Within r2SCAN+rVV10, rhombohedral Sb2SiSn [R3m] is found to have a cell volume V (hexagonal axes, 12 atoms) of 423.8 Å³.